Calculated properties

Q: What does DFT-HSE06 give for Hf₃PdAg₂ (space group P4/mmm, No. 123)?
A: The theoretical band gap is 0.00 eV.

Q: What does DFT-PBEsol give for Cr₂Ga (space group I4/mcm, No. 140)?
A: The formation energy is 0.21 eV per atom.

Q: What does DFT-r2SCAN give for Hf₂ZrRu₅B₂ (space group P4/mbm, No. 127)?
A: The states at the Fermi level per eV per atom of its element (Hf 5d) is 0.52, the states at the Fermi level per eV per atom of its element (Zr 4d) is 0.31, the states at the Fermi level per eV per atom of its element (Ru 4d) is 0.63 and the states at the Fermi level per eV per atom of its element (B 2p) is 0.19.

Q: What does r2SCAN+rVV10 give for a-Si₅₀N₅₀ (density 3.029 g/cm³) (remark: a learned potential made the glass; this method failed its lab check; its conductivities tend to be low)?
A: The Allen-Feldman thermal conductivity at 300 K is 1.35 W/(m K) and the thermal diffusivity at 300 K is 0.642 mm²/s.

Task: estimate the DFT-r2SCAN result for Mg₂Bi (space group I4/mmm, No. 139).
Answer: mean Bader basin volume (Mg) 10.2 Å³ and mean Bader basin volume (Bi) 54.8 Å³

Q: What does DFT-r2SCAN give for Pd₅CuAu₄ (space group P4/mmm, No. 123)?
A: The interband ε2 (3 eV) is 11 and the interband ε2 (5 eV) is 5.1.

Task: estimate the DFT-r2SCAN result for Fe₂Ni₉Ga (space group P4/mmm, No. 123).
Answer: colour CIELAB (L*) 86, colour CIELAB (a*) -1, colour CIELAB (b*) 4 and colour CIELAB (C*) 4

Q: What does r2SCAN+U give for KNa2UF6 (space group R3)?
A: The sizes of spin moments (with spin-orbit coupling, U) is 2.35 μB and the net spin moment (with spin-orbit coupling) is 2.90 μB per formula unit.

Q: What does DFT-r2SCAN give for Mg₃Y₆Cu₂Ni (space group Cmmm, No. 65) ((010) in-plane biaxial strain of +1%)?
A: The volume is 24.4 Å³ per atom.

Q: What does MACE-MPA-0 (machine-learned potential) give for Sr₈Sn₆SiGe (space group Fmm2, No. 42)?
A: The bulk modulus is 35 GPa.

Q: What does DFT-r2SCAN give for Sc3Ni5Ga6 (space group Pmmn)?
A: The formation energy is -0.60 eV per atom.

Task: estimate the DFT-PBEsol result for MgPb₂SeTe₂ (space group Immm, No. 71).
Answer: formation energy -0.56 eV per atom

Q: What does r2SCAN+rVV10 give for La₂SnCl₂ (space group P3̄m1, No. 164)?
A: The electron mass (in the ab plane) is 0.40 m_e and the electron mass (along c) is 0.67 m_e.

Task: estimate the DFT-r2SCAN result for CaCoIrB₂ (space group I4̄m2, No. 119).
Answer: mean interband ε2 from 800 to 2500 nm 33

Task: estimate the DFT-r2SCAN result for HfZr₂Ni₃PdAs₄ (space group Pm, No. 6).
Answer: states at the Fermi level per eV per atom of its element (Hf 5d) 0.20, states at the Fermi level per eV per atom of its element (Zr 4d) 0.27, states at the Fermi level per eV per atom of its element (Ni 3d) 0.17, states at the Fermi level per eV per atom of its element (Pd 4d) 0.088, states at the Fermi level per eV per atom of its element (As 4s) 0.006 and states at the Fermi level per eV per atom of its element (As 4p) 0.072

Task: estimate the DFT-r2SCAN result for FeNi₂AuN (space group P4/mmm, No. 123).
Answer: absorption of a small sphere in water (400 to 700 nm) 16 μm²/μm³ and absorption of a small sphere in water (700 to 1350 nm) 5.4 μm²/μm³

Q: What does r2SCAN+rVV10 give for Co2Zn3 (space group I4/mmm)?
A: The density is 8.47 g/cm³, the energy above competing phases is 78 meV/atom, the cohesive energy is 3.00 eV/atom and the states at Fermi level is 0.32 per eV per atom.

Q: What does DFT-r2SCAN give for PdAlSn (space group P4mm, No. 99) (at 4 GPa)?
A: The volume is 17.4 Å³ per atom.

Task: estimate the r2SCAN+rVV10 result for LuBr3 (space group R-3).
Answer: mean electron effective mass 1.50 electron masses

Q: What does DFT-HSE06 give for a P dopant on a Si site (P_Si) in Zn₂Si₂SbAs₃ (space group C2, No. 5)?
A: The transition level above valence band (+1/0) is 1.12 eV, the transition level below conduction band (+1/0) is 0.27 eV, the transition level above valence band (0/-1) is 1.37 eV and the transition level below conduction band (0/-1) is 0.02 eV.

Task: estimate the r2SCAN+rVV10 result for RbNa₂LiI₄ (space group Cmcm, No. 63).
Answer: mean Bader charge (Rb) 0.83 e, mean Bader charge (Na) 0.87 e, mean Bader charge (Li) 0.89 e and mean Bader charge (I) -0.86 e

Q: What does DFT-r2SCAN give for an isolated Sr impurity in orthorhombic Ni₂Si (remark: it replaces Si)?
A: The heat of solution at saturation is 4.02 eV and the change of volume is 17.7 Å³ per solute atom.

Q: What does r2SCAN+rVV10 give for CsYP₂Se₅S₂ (space group C2, No. 5)?
A: The volume is 29.7 Å³ per atom.

Task: estimate the DFT-r2SCAN result for Zr₂Mo₂Si (space group C2/m, No. 12).
Answer: volume 17.7 Å³ per atom